Calculated properties

At the r²SCAN level, La3CuSn2 [Pnma, #62] shows an E_hull of 25 meV per atom, an atomisation energy per atom of 4.44 eV/atom, a N(EF) of 0.43 per eV per atom, a band value of the electronic specific heat coefficient of 6.06 mJ/(mol K²), a mass per unit volume of 6.54 g cm⁻³ and a ΔHf (incl. SOC) of -0.739 eV/atom.
At the r²SCAN+rVV10 level, Y8Te3Se3S [R-3m] shows an E_hull of 86 meV per atom, an atomisation energy per atom of 5.27 eV/atom, a N(EF) of 0.33 per eV per atom, a band value of the electronic specific heat coefficient of 11.7 mJ/(mol K²), a mass per unit volume of 5.59 g cm⁻³ and a ΔHf (incl. SOC) of -1.699 eV/atom.
At the r²SCAN level, Pu2Ir3Si [R-3m, #166] shows an E_hull of 0.0 meV per atom, an atomisation energy per atom of 6.31 eV/atom, a N(EF) of 0.81 per eV per atom, a band value of the electronic specific heat coefficient of 11.40 mJ/(mol K²), a mass per unit volume of 17.43 g cm⁻³ and a ΔHf (incl. SOC) of -0.909 eV/atom.
According to r²SCAN, Ni2GaGe2 [Pmmn] has an E_hull of 100 meV per atom, an atomisation energy per atom of 4.16 eV/atom, a N(EF) of 0.29 per eV per atom, a band value of the electronic specific heat coefficient of 3.45 mJ/(mol K²) and a mass per unit volume of 7.93 g cm⁻³.